Computed values

## ZnHfO3 (R3c)
PBEsol results
lowest zone-center optical phonon frequency (negative if imaginary): 78.63 cm-1
average electronic part of the relative permittivity: 4.831
mean long-wavelength refractive index: 2.198
birefringence Δn (ne − no): -0.032

## Zn2SiGeSe6 (R3), +0.75% uniaxial strain along [0001]
rVV10 results
lowest zone-center optical phonon frequency (negative if imaginary): 59.28 cm-1

## Al4P3As (P-4m2)
PET-OMat-S (machine-learned potential) results
lowest zone-center optical phonon frequency (negative if imaginary): 94.04 cm-1
orientation-averaged phonon thermal conductivity at room temperature: 44.38 W m-1 K-1
phonon thermal conductivity perpendicular to the c-axis at room temperature: 50.72 W m-1 K-1
lattice thermal conductivity κL along c at room temperature: 31.71 W m-1 K-1
mean κ_lat of the monoisotopic crystal at room temperature: 44.38 W m-1 K-1

## AgAu2TeSe3I (Cm), +3% uniaxial strain along [001]
r2SCAN results
lowest zone-center optical phonon frequency (negative if imaginary): 19.90 cm-1

## LiAu2SbS4 (I-4)
r2SCAN results
lowest zone-center optical phonon frequency (negative if imaginary): -36.53 cm-1

## TaIr2Cu (I4/mmm), -0.8% biaxial strain in the (001) plane
HSE06 results
lowest zone-center optical phonon frequency (negative if imaginary): 133.9 cm-1

## SrHgSi (P63/mmc), uniaxial strain ε = +1.6% along [0001]
PET-MAD-S 1.6 (machine-learned potential) results
lowest zone-center optical phonon frequency (negative if imaginary): 38.92 cm-1

## YScNi4Ga2 (P-6m2)
SevenNet-l3i5 (machine-learned potential) results
lowest zone-center optical phonon frequency (negative if imaginary): 75.59 cm-1